First-principles data

B2SeS2 (#109)
functional: DFT-r2SCAN
remark: signs depend on the cell's orientation
ionic contribution to the electro-optic coefficient r13: -0.28 pm/V
ionic contribution to the electro-optic coefficient r51: -0.19 pm/V
ionic contribution to the electro-optic coefficient r33: 0.14 pm/V

Ca10V6O25 (#174)
functional: DFT-r2SCAN
remark: signs depend on the cell's orientation
ionic contribution to the electro-optic coefficient r11: 1.46 pm/V
ionic contribution to the electro-optic coefficient r22: -0.91 pm/V

CuZn2InSe4 (#121)
functional: DFT-r2SCAN
remark: signs depend on the cell's orientation
ionic contribution to the electro-optic coefficient r63: -0.92 pm/V
ionic contribution to the electro-optic coefficient r41: -0.32 pm/V

Ba2MgBiSb (Cmc21)
functional: r2SCAN and r2SCAN+rVV10
remark: signs depend on the cell's orientation
ionic contribution to the electro-optic coefficient r23: 1.42 pm/V
ionic contribution to the electro-optic coefficient r42: 0.87 pm/V
ionic contribution to the electro-optic coefficient r33: -1.50 pm/V
ionic contribution to the electro-optic coefficient r13: 0.72 pm/V
ionic contribution to the electro-optic coefficient r51: 0.15 pm/V

SrNiO3 (#186)
functional: r2SCAN and r2SCAN+U
remark: signs depend on the cell's orientation
ionic contribution to the electro-optic coefficient r33: 3.50 pm/V
ionic contribution to the electro-optic coefficient r13: 2.92 pm/V
ionic contribution to the electro-optic coefficient r51: 0.42 pm/V

LaMg2VN4 (Pmn21)
functional: DFT-r2SCAN
remark: signs depend on the cell's orientation
ionic contribution to the electro-optic coefficient r33: 3.39 pm/V
ionic contribution to the electro-optic coefficient r51: -0.65 pm/V
ionic contribution to the electro-optic coefficient r13: 0.02 pm/V
ionic contribution to the electro-optic coefficient r42: -0.18 pm/V
ionic contribution to the electro-optic coefficient r23: -0.04 pm/V

W2Se3S (P-6m2)
functional: r2SCAN and r2SCAN+rVV10
remark: signs depend on the cell's orientation
ionic contribution to the electro-optic coefficient r22: -0.01 pm/V

BaSr3Zr4O12 (#6)
functional: DFT-r2SCAN
remark: signs depend on the cell's orientation
ionic contribution to the electro-optic coefficient r33: 1.13 pm/V
ionic contribution to the electro-optic coefficient r11: -1.01 pm/V
ionic contribution to the electro-optic coefficient r42: 0.56 pm/V
ionic contribution to the electro-optic coefficient r51: 0.56 pm/V
ionic contribution to the electro-optic coefficient r31: 0.45 pm/V
ionic contribution to the electro-optic coefficient r62: 0.28 pm/V

Lu2MoO6 (I-42m)
functional: DFT-r2SCAN
remark: signs depend on the cell's orientation
ionic contribution to the electro-optic coefficient r63: 1.07 pm/V
ionic contribution to the electro-optic coefficient r41: 0.34 pm/V

RbCO2N5 (#9)
functional: DFT-r2SCAN
remark: signs depend on the cell's orientation
ionic contribution to the electro-optic coefficient r11: -1.50 pm/V
ionic contribution to the electro-optic coefficient r23: 1.51 pm/V
ionic contribution to the electro-optic coefficient r31: 1.33 pm/V
ionic contribution to the electro-optic coefficient r42: 0.70 pm/V
ionic contribution to the electro-optic coefficient r21: 0.62 pm/V
ionic contribution to the electro-optic coefficient r51: -0.87 pm/V

Ag2Al2Te3Se (#5)
functional: r2SCAN and r2SCAN+rVV10
remark: signs depend on the cell's orientation
ionic contribution to the electro-optic coefficient r43: -0.62 pm/V
ionic contribution to the electro-optic coefficient r32: -0.59 pm/V
ionic contribution to the electro-optic coefficient r63: -0.54 pm/V
ionic contribution to the electro-optic coefficient r12: 0.54 pm/V
ionic contribution to the electro-optic coefficient r52: -0.37 pm/V
ionic contribution to the electro-optic coefficient r61: 0.38 pm/V

Ba2MoO5 (#107)
functional: DFT-r2SCAN
remark: signs depend on the cell's orientation
ionic contribution to the electro-optic coefficient r33: 3.28 pm/V
ionic contribution to the electro-optic coefficient r51: -1.73 pm/V
ionic contribution to the electro-optic coefficient r13: 0.13 pm/V

YAgS2 (P3m1)
functional: DFT-r2SCAN
remark: signs depend on the cell's orientation
ionic contribution to the electro-optic coefficient r22: 3.06 pm/V
ionic contribution to the electro-optic coefficient r51: -2.41 pm/V
ionic contribution to the electro-optic coefficient r13: -0.77 pm/V
ionic contribution to the electro-optic coefficient r33: 1.01 pm/V

LaIn(AsO4)2 (#82)
functional: DFT-r2SCAN
remark: signs depend on the cell's orientation
ionic contribution to the electro-optic coefficient r63: 1.55 pm/V
ionic contribution to the electro-optic coefficient r13: 0.61 pm/V
ionic contribution to the electro-optic coefficient r41: 0.44 pm/V
ionic contribution to the electro-optic coefficient r51: 0.09 pm/V

CsHgBr3 (#152)
functional: r2SCAN and r2SCAN+rVV10
remark: signs depend on the cell's orientation
ionic contribution to the electro-optic coefficient r11: -3.01 pm/V
ionic contribution to the electro-optic coefficient r41: -1.19 pm/V

BaNbO2N (P4mm)
functional: DFT-r2SCAN
remark: signs depend on the cell's orientation
ionic contribution to the electro-optic coefficient r51: -15.9 pm/V
ionic contribution to the electro-optic coefficient r13: -4.29 pm/V
ionic contribution to the electro-optic coefficient r33: -3.07 pm/V

YIn(PO4)2 (#119)
functional: DFT-r2SCAN
remark: signs depend on the cell's orientation
ionic contribution to the electro-optic coefficient r51: -0.37 pm/V
ionic contribution to the electro-optic coefficient r13: 0.17 pm/V

CaMg2AsP (#156)
functional: DFT-r2SCAN
remark: signs depend on the cell's orientation
ionic contribution to the electro-optic coefficient r33: 0.22 pm/V
ionic contribution to the electro-optic coefficient r51: -0.01 pm/V
ionic contribution to the electro-optic coefficient r22: -0.01 pm/V
ionic contribution to the electro-optic coefficient r13: -0.09 pm/V

TlSrVO4 (#19)
functional: DFT-r2SCAN
remark: signs depend on the cell's orientation
ionic contribution to the electro-optic coefficient r41: -0.33 pm/V
ionic contribution to the electro-optic coefficient r52: -0.18 pm/V
ionic contribution to the electro-optic coefficient r63: 0.07 pm/V

Cu2Ga2SeS3 (#5)
functional: DFT-r2SCAN
remark: signs depend on the cell's orientation
ionic contribution to the electro-optic coefficient r43: -0.57 pm/V
ionic contribution to the electro-optic coefficient r32: -0.55 pm/V
ionic contribution to the electro-optic coefficient r63: -0.52 pm/V
ionic contribution to the electro-optic coefficient r52: -0.48 pm/V
ionic contribution to the electro-optic coefficient r41: -0.41 pm/V
ionic contribution to the electro-optic coefficient r12: 0.79 pm/V

BaSnTeO6 (#149)
functional: DFT-r2SCAN
remark: signs depend on the cell's orientation
ionic contribution to the electro-optic coefficient r41: 0.20 pm/V
ionic contribution to the electro-optic coefficient r22: 0.25 pm/V

ScGeTaO6 (P42nm)
functional: DFT-r2SCAN
remark: signs depend on the cell's orientation
ionic contribution to the electro-optic coefficient r33: 3.99 pm/V
ionic contribution to the electro-optic coefficient r13: 0.45 pm/V
ionic contribution to the electro-optic coefficient r51: 0.15 pm/V

WMoSeS3 (#187)
functional: r2SCAN and r2SCAN+rVV10
remark: signs depend on the cell's orientation
ionic contribution to the electro-optic coefficient r22: -0.03 pm/V

Zn2AuGaTe4 (#121)
functional: r2SCAN and r2SCAN+rVV10
remark: signs depend on the cell's orientation
ionic contribution to the electro-optic coefficient r41: -0.32 pm/V
ionic contribution to the electro-optic coefficient r63: -0.46 pm/V